Simulation summary

Compound & Space group & System & Method & Remark & Result & observed \\
\hline
Mg2MnRh3 & Cmmm & - & r2SCAN meta-GGA & - & ρλ product along the least favorable axis 23.5 ×10⁻¹⁶ Ω m² & - \\
Zn$_{2}$Hg$_{4}$S$_{3}$Se$_{3}$ & P3m1 & (0001)-plane biaxial strain: -0.75% & revPBE0 & - & computed band gap 1.10 eV & - \\
film of gold (001) on X1 oxyorthosilicate-type lanthanum oxyorthosilicate (100) & - & - & r²SCAN+rVV10 & this method failed a lab check: a work of adhesion's change between two substrates & interfacial work of separation 0.83 J m⁻²; W$_{adh}$ (upper limit 2 × metal surface energy) 0.83 J m⁻²; θ$_{c}$ 114 degrees & - \\
RbBrCl$_{2}$ & R$\bar{3}$m & (0001)-plane biaxial strain: -2% & r2SCAN meta-GGA & - & harmonic mean of the directional hole effective masses 1.862 m_0; energy difference ΔE with respect to the unstrained lattice 3.305 meV atom⁻¹; average in-plane normal stress (+ tensile, − compressive) -0.770 GPa & - \\
aluminum nitride & - & carbon-for-nitrogen substitution (C$_{\mathrm{N}}$) & r2SCAN meta-GGA & - & metastable (+3/+2) level relative to the valence band maximum -0.67 eV & - \\
Ti4CrAlN2 & P-6m2 & - & r2SCAN meta-GGA & doubtful & formation energy per atom -1.10 eV atom⁻¹ & - \\
ZrInBa$_{2}$S$_{5}$ & Cmc2$_{1}$ & - & r²SCAN+rVV10 & - & DOS at the Fermi level 0.16 per eV per atom & - \\
TiIrGe & Ima2 & - & r2SCAN meta-GGA & - & volume per atom 15.1 Å³ per atom & - \\
InNaP$_{2}$O$_{7}$ & P2$_{1}$/c & - & r2SCAN meta-GGA & - & O 2p orbital occupancy per atom 5.0; centroid of the occupied O 2p PDOS (E$_{VBM}$ = 0) -2.66 eV & - \\
C$_{4}$H$_{8}$O$_{2}$S$_{2}$ & P2$_{1}$/c & - & r²SCAN+rVV10 & - & E_above_hull 204 meV atom⁻¹; atomisation energy per atom 4.11 eV atom⁻¹; ρ$_{calc}$ 1.64 g cm⁻³ & - \\
zinc gallate (100)/silicon (100) junction & - & - & r²SCAN+rVV10 & - & interfacial work of separation 2.39 J m⁻²; shortest distance across the interface 1.66 Å; potential step due to the interface dipole 1.09 eV & - \\
Cu$_{4}$Se$_{3}$ & I4$_{1}$/amd & - & MACE-MPA-0 (machine-learned potential) & - & lowest ω$_{opt}$(Γ) (< 0 if imaginary) -50.30 cm-1 & - \\
indium selenide chloride & P2$_{1}$/c & - & HSE06+D3 & - & computed minimum direct band gap 2.95 eV; ρ$_{calc}$ 4.97 g cm⁻³; E$_{hull}$ (compound itself excluded from the hull) -15 meV atom⁻¹ & InSeCl (CdCl2 type, R-3m): density = 4.52 g/cm³ (experimental density, not X-ray) \\
ordered Sn$_{0.8}$Ge$_{0.2}$S & I4 & - & r2SCAN meta-GGA & - & V$_{zz}$(Sn) 4.90 ×10²¹ V/m²; electric field gradient asymmetry η at the tin nucleus 0.75; V$_{zz}$(Ge) -5.04 ×10²¹ V/m²; electric field gradient asymmetry η at the germanium nucleus 0.00; magnitude of e²qQ/h at the Ge site 23.9 MHz; position of the highest-frequency peak in the germanium NQR spectrum 3.98 MHz & - \\
kyanite (Al$_{2}$SiO$_{5}$) & - & - & r2SCAN meta-GGA & - & ρ$_{calc}$ 3.67 g cm⁻³; E$_{hull}$ (compound itself excluded from the hull) -6 meV atom⁻¹; atomisation energy per atom 6.46 eV atom⁻¹ & density = 3.6 g/cm³ (kyanite) \\
Tl$_{2}$SeOF$_{4}$ & Cmcm & - & r²SCAN+rVV10 & - & E_above_hull 0.0 meV atom⁻¹; atomisation energy per atom 3.44 eV atom⁻¹; ρ$_{calc}$ 6.89 g cm⁻³; ΔH$_{f}$ (incl. SOC) -1.659 eV atom⁻¹ & - \\